Simulation summary

formula & symmetry & method & isochoric heat capacity (50 K) [J/(mol K)] & isochoric heat capacity (100 K) [J/(mol K)] & isochoric heat capacity (200 K) [J/(mol K)] & isochoric heat capacity (298 K) [J/(mol K)] & isochoric heat capacity (600 K) [J/(mol K)] & isochoric heat capacity (1000 K) [J/(mol K)] & expt. \\
\hline
Zr9Mo4O3 & P63/mmc & r2SCAN & 75 & 211 & 325 & 362 & 389 & 395 & - \\
BaGdO2 & R-3m & r2SCAN & 24.0 & 51.2 & 79.6 & 89.6 & 97.2 & 98.8 & - \\
monoclinic LaIrF7 & P21/c & r2SCAN & 49.5 & 106.2 & 163.8 & 189.0 & 214.2 & 220.5 & - \\
orthorhombic Sm(SeO3)Cl & Pnma & r2SCAN & 37.2 & 71.4 & 105.0 & 121.2 & 140.4 & 145.8 & - \\
HgGeTe & P3m1 & r2SCAN+rVV10 & 47.7 & 65.4 & 72.3 & 73.5 & 74.4 & 74.7 & - \\
cubic Ba2NiWO6 & Fm-3m & r2SCAN+U & 39 & 97 & 167 & 201 & 235 & 244 & - \\
InSiTe3 & C2/m & r2SCAN+rVV10 & 59.0 & 90.0 & 110.5 & 117.5 & 122.5 & 124.0 & - \\
monoclinic Ca2Ni3O8 & C2/m & r2SCAN+U & 17 & 68 & 168 & 230 & 295 & 313 & - \\
α-Ta2C & P-3m1 & r2SCAN & 12.9 & 33.3 & 50.1 & 59.1 & 69.6 & 72.9 & heat capacity = 60.95 J/(mol K) (298.15 K) \\
Cu3(OH)2F4 & P21/c & r2SCAN & 35 & 91 & 160 & 195 & 235 & 252 & - \\
triclinic La4Bi2O9 & P1 & r2SCAN & 86 & 176 & 278 & 321 & 358 & 369 & - \\
B2 YIr & Pm-3m & r2SCAN & 20.0 & 37.4 & 46.2 & 48.2 & 49.4 & 49.8 & - \\
tetragonal CdZnSn2As4 & I-4 & r2SCAN+rVV10 & 72.0 & 134.4 & 178.4 & 189.6 & 196.8 & 198.4 & - \\
triclinic CrVMoO7 & P-1 & r2SCAN+U & 30 & 76 & 143 & 178 & 224 & 239 & - \\
half-Heusler ScRhTe & - & r2SCAN & 19.5 & 47.4 & 66.0 & 70.5 & 73.8 & 74.4 & - \\
monoclinic NaC6O2Br4 & P21/c & r2SCAN+rVV10 & 66 & 120 & 178 & 212 & 272 & 300 & - \\
rhombohedral Eu3As2S8 & R-3c & r2SCAN+rVV10 & 107 & 196 & 273 & 298 & 317 & 321 & - \\
Fe6AlGe & P4/mmm & r2SCAN & 27.2 & 96.8 & 160.8 & 180.8 & 194.4 & 197.6 & - \\
orthorhombic Co2Ge & Pnma & r2SCAN & 14.4 & 40.8 & 62.7 & 69.0 & 73.2 & 74.4 & - \\
marcasite-type FeSe2 & - & r2SCAN & 9.6 & 35.7 & 60.3 & 67.8 & 72.9 & 74.1 & heat capacity = 72.9 J/(mol K) (298 K) \\
tetragonal Hf(P2S6)2 & I41/a & r2SCAN & 94 & 192 & 303 & 354 & 403 & 416 & - \\
tetragonal CoCrSbO6 & P42nm & r2SCAN+U & 9.9 & 45.0 & 115.2 & 156.6 & 203.4 & 216.0 & - \\
monoclinic RbWO(P2O7) & P21/c & r2SCAN+U & 47 & 96 & 161 & 200 & 259 & 282 & - \\
rhombohedral Hf5Ga2C3 & R-3m & r2SCAN & 59 & 125 & 180 & 207 & 236 & 244 & - \\
monoclinic Cs2La2PaSe6 & C2/m & r2SCAN+rVV10 & 140 & 222 & 260 & 267 & 273 & 274 & - \\
tetragonal NdOsSi3 & I4mm & r2SCAN & 29.5 & 65.5 & 99.5 & 112.0 & 121.0 & 123.5 & - \\
tetragonal BaCu2S2 & - & r2SCAN & 52.0 & 87.5 & 112.0 & 118.5 & 123.0 & 124.0 & - \\
hexagonal BaCaAs2 & P-6m2 & r2SCAN+rVV10 & 40.4 & 73.6 & 91.6 & 96.0 & 98.8 & 99.6 & - \\
tetragonal CaCu2Ge2 & I4/mmm & r2SCAN & 37.0 & 82.5 & 111.0 & 118.5 & 123.0 & 124.0 & - \\
LiMnO(PO4) & P-1 & r2SCAN+U & 12.0 & 43.2 & 97.6 & 131.2 & 174.4 & 189.6 & - \\
C49 HfSi2 & Cmcm & r2SCAN & 11.1 & 32.4 & 57.0 & 65.7 & 72.3 & 73.8 & heat capacity = 66.53 J/(mol K) (298.15 K) \\
AgAl5Te8 & P-42m & r2SCAN+rVV10 & 141 & 227 & 302 & 326 & 343 & 347 & - \\